{"compound": "Al3InN4", "space_group": "P-43m", "method": "r²SCAN", "unit-cell volume [Å³]": 92.48, "number of formula units Z": 1, "volume per atom [Å³]": 11.56}
{"compound": "barium cerium(IV) phosphate", "space_group": "C2/c", "method": "r²SCAN", "cell volume V [Å³]": 633.6, "number of formula units Z": 4, "volume per atom [Å³]": 13.20}
{"compound": "Ba4Mn3O9", "space_group": "Imm2", "method": "r²SCAN", "cell volume V [Å³]": 472.3, "number of atoms in the cell": 32}
{"compound": "Ni5Ga3", "space_group": "Cmmm", "method": "r²SCAN", "cell volume (Z = 2) [Å³]": 184.0}
{"compound": "NaGaS2", "space_group": "I-42d", "method": "r²SCAN", "volume of the conventional unit cell [Å³]": 364.0, "number of formula units Z": 4}
{"compound": "Pd3CoPtNi7", "space_group": "Pmm2", "method": "r²SCAN", "unit cell volume (12 atoms) [Å³]": 146.9}
{"compound": "YCu4Al8", "space_group": "I4/mmm", "method": "r²SCAN", "cell volume [Å³]": 389.0, "number of atoms in the cell": 26}
{"compound": "Pd3Zn2Si", "space_group": "Cmmm", "method": "r²SCAN", "cell volume [Å³]": 333.1, "number of atoms in the cell": 24}
{"compound": "rock-salt VC", "space_group": "Fm-3m", "method": "GGA-PBE", "conventional cell volume (8 atoms) [Å³]": 71.88}
{"compound": "high-pressure cubic palladium(II) fluoride", "method": "r²SCAN", "cell volume [Å³]": 150.0, "number of atoms in the cell": 12}
{"compound": "Al9O12(AsO4)", "space_group": "P21", "method": "r²SCAN", "conventional cell volume [Å³]": 521.0, "number of formula units Z": 2}
{"compound": "Y4N2Te3", "space_group": "Pnma", "method": "r²SCAN", "volume of the conventional unit cell [Å³]": 920.9, "number of atoms in the cell": 36}
{"compound": "La3Pd4P4", "space_group": "Immm", "method": "r²SCAN", "unit cell volume [Å³]": 430.5, "number of atoms in the cell": 22, "volume per atom [Å³]": 19.57}
{"compound": "Cs4PtI2", "space_group": "Imma", "method": "GGA-PBE", "volume of the conventional unit cell [Å³]": 1870, "number of formula units Z": 4, "volume per atom [Å³]": 66.79}
{"compound": "Ga2AsSeBr", "space_group": "Pmn21", "method": "HSE", "unit cell volume [Å³]": 284.8, "number of formula units Z": 2}
{"compound": "Sc2Co4SnGe", "space_group": "P4/nmm", "method": "HISS", "remark": "doubtful", "cell volume [Å³]": 246.6, "number of formula units Z": 2, "volume per atom [Å³]": 15.41}
{"compound": "Mg3MoN3", "space_group": "Cmcm", "method": "r²SCAN", "volume of the conventional unit cell [Å³]": 334.0, "number of formula units Z": 4}
{"compound": "Pt3Zn3Al2", "space_group": "R3m", "method": "RPBE", "cell volume (hexagonal axes) [Å³]": 407.1, "number of formula units Z": 3}
{"compound": "Si5GeC4", "space_group": "Imm2", "method": "r²SCAN", "volume of the unit cell [Å³]": 238.4, "number of formula units Z": 2}
{"compound": "Ho3Zr2Sb3", "space_group": "P63/mcm", "method": "r2SCAN+rVV10", "volume of the unit cell [Å³]": 392.3, "number of formula units Z": 2, "volume per atom [Å³]": 24.52}
{"compound": "Ba2PbBiO6", "space_group": "C2/m", "method": "r²SCAN", "volume of the unit cell [Å³]": 323.6, "number of atoms in the cell": 20}
{"compound": "Sn6Se2Te3S", "space_group": "C2", "method": "PET-MAD-S 1.6 (machine-learned potential)", "remark": "doubtful: the cells may differ in a second way, such as a distortion that only some of them made, so their differences needn't come from the stated change", "unit cell volume (24 atoms) [Å³]": 724.6}
{"compound": "Y3Ru4Al12", "space_group": "P63/mmc", "method": "r²SCAN", "conventional cell volume [Å³]": 634.2, "number of atoms in the cell": 38}
{"compound": "Zr2HfSe6", "space_group": "P-3m1", "method": "r²SCAN", "volume of the unit cell [Å³]": 212.8, "number of formula units Z": 1}